BEEF-vdW predicts that BaLaPt8B2 (space group P6/mmm) has a mean density of states in a window of roughly ±0.4 eV centred on EF of 0.410 states/eV per atom.
r²SCAN predicts that V3In (space group P4/mmm) has a mean density of states in a window of roughly ±0.4 eV centred on EF of 0.745 states/eV per atom and a highest zone-center phonon frequency of the computed cell of 300.5 cm⁻¹.
LDA gives Mn4Co8ZnIn3 (space group #221) a mean density of states in a window of roughly ±0.4 eV centred on EF of 0.987 states/eV per atom, a DOS spin polarization near EF of 37.55 %, a G_VRH of 79.28 GPa, a polycrystalline Young's modulus (Hill) of 211.5 GPa, a highest zone-center phonon frequency of the computed cell of 290.4 cm⁻¹ and a largest local magnetic moment (spin contribution) of 3.048 μ_B.
vdW-DF2 gives a neutral Pt monovacancy in V6PtNi (space group #200) (32-site supercell) a mean density of states in a window of roughly ±0.4 eV centred on EF of 1.329 states/eV per atom.
PBEsol gives ordered Sr0.5Ca0.5Bi3 (space group #65) (Cmmm site ordering) a mean density of states in a window of roughly ±0.4 eV centred on EF of 0.497 states/eV per atom and a ΔE vs. P4/mmm order of 0.383 meV atom⁻¹.
SCAN+rVV10 gives Ag2Sn3Pb (space group #224) (remark: doubtful) a mean density of states in a window of roughly ±0.4 eV centred on EF of 0.570 states/eV per atom.
HSE06 predicts that La2Rh (space group #58) has a mean density of states in a window of roughly ±0.4 eV centred on EF of 0.780 states/eV per atom, a G_VRH of 15.92 GPa, a polycrystalline Young's modulus (Hill) of 41.83 GPa, a highest zone-center phonon frequency of the computed cell of 151.1 cm⁻¹, a VRH Poisson's ratio of 0.314 and a longitudinal sound velocity vl (polycrystalline) of 3.038 km s⁻¹.
LDA gives WSeTe (space group #2) (P-1 site ordering) (remark: doubtful: the average over energy may be far from the value at the Fermi level itself, and can even change the other way) a mean density of states in a window of roughly ±0.4 eV centred on EF of 0.279 states/eV per atom.